First-principles data

Task: estimate the r2SCAN+rVV10 and r2SCAN result for monoclinic Ge7F16 in Cc, no. 9.
Answer: largest longitudinal e 2.22 C/m², largest longitudinal d 51.5 pC/N, size of hydrostatic d 36.8 pC/N, largest longitudinal g 137 mV m/N, largest thickness coupling k2 28.0 % and largest clamped film e31f 1.38 C/m²

Q: What does r2SCAN+rVV10 give for SrMg (110) (Pm-3m) deposited on ThCl4 (101) (I41/amd) (remark: this method failed a lab check: work of separation)?
A: The work of separation is 0.69 J/m².

Task: estimate the DFT (r2SCAN) result for cubic LiLaTl2 in Fm-3m, no. 225.
Answer: interband ε2 (0.5 eV) 64, interband ε2 (0.75 eV) 51, interband ε2 (1 eV) 30, interband ε2 (1.25 eV) 23, interband ε2 (1.5 eV) 25 and interband ε2 (2 eV) 15

Task: estimate the DFT (r2SCAN) result for trigonal TiTaGaC in P-3m1, no. 164 (+3% biaxial strain in the (0001) plane).
Answer: computed band gap 0.00 eV

Task: estimate the r2SCAN+rVV10 with HSE06 band edges result for Pm-3m FeCo(110) on Pn-3m SiC2N4(110) (remark: this method failed a lab check: a barrier's change between two metals on one substrate).
Answer: electron barrier 3.08 eV and hole barrier 2.48 eV

Q: What does DFT (r2SCAN) give for the (10-14) surface plane of hexagonal Sr3Ga5 in P63/mmc, no. 194?
A: The surface energy is 0.74 J/m².

Task: estimate the DFT (r2SCAN) result for Mn2Co2RhIrAl2 in P-4m2.
Answer: field gradient's asymmetry (Mn) 0.83, quadrupole coupling size (Mn) 2.08 MHz, highest NQR line (Mn) 0.565 MHz, field gradient Vzz (Rh) -0.40 ×10²¹ V/m² and field gradient's asymmetry (Rh) 0.00

Q: What does r2SCAN+U give for monoclinic Ba2LaCrO6 in C2/m, no. 12?
A: The electrons per atom (filled shells, Cr 3d) is 3.8, the band centre from the valence band top (filled shells, Cr 3d) is -3.72 eV, the electrons per atom (filled shells, O 2p) is 4.9 and the band centre from the valence band top (filled shells, O 2p) is -2.17 eV.

Task: estimate the PBE0 result for an oxygen–aluminum divacancy (V_O–V_Al) in rhombohedral LaAlO3 in R-3c, no. 167 (remark: a level of v_Al–v_O may be missing).
Answer: binding energy (positive if they attract) (v_Al(-3) + v_O(+2) → v_Al–v_O(-1)) 1.90 eV, binding energy (positive if they attract) (v_Al(-3) + v_O(+1) → v_Al–v_O(-2)) 1.13 eV and binding energy (positive if they attract) (v_Al(-3) + v_O(0) → v_Al–v_O(-3)) 0.34 eV

Q: What does PBE+D3 give for post-perovskite CaIrO3?
A: The spin moment of Ir is 0.31 μB.

Q: What does hybrid DFT (HSE06) give for CrCoPt2 in P4/mmm (remark: doubtful: the cell isn't fully relaxed)?
A: The formation energy is -0.42 eV per atom.

Q: What does AMSET without the carriers' screening of phonons (r2SCAN's bands fitted to HSE06's, with spin-orbit coupling) give for tetragonal BiCuOSe in P4/nmm, no. 129?
A: The share of polar phonons in the pure crystal's scattering of holes at 300 K is 97 %, the ratio of the best axis's peak power factor with holes at 300 K by AMSET to the worst axis's at that doping is 2.9, the peak power factor with holes at 300 K by AMSET along the best axis is 17.1 μW/(cm K²), the conductivity with 10¹⁹ holes per cm³ at 300 K by AMSET is 29 S/cm and the mobility with 10¹⁹ holes per cm³ at 300 K by AMSET is 18 cm²/(V s).

Q: What does r2SCAN+rVV10 give for the (11-20) surface of KZnP in P63/mmc (6.1 Å film)?
A: The computed band gap is 1.38 eV.

Q: What does DFT-PBEsol give for tetragonal TiFe2In in P4/mmm, no. 123?
A: The volume is 13.5 Å³ per atom.

Task: estimate the PET-OMAD-S (machine-learned potential) result for rhombohedral SrMgAuAg in R3m, no. 160.
Answer: elastic constant C44 18.45 GPa, Poisson's ratio (Hill average) 0.269, longitudinal speed of sound in a polycrystal 3.174 km/s, transverse speed of sound in a polycrystal 1.785 km/s and elastic Debye temperature 203.4 K

Q: What does DFT (r2SCAN) give for Mn3Si2Se6 in P-31c?
A: The magnetic moment is 0.45 μB per atom.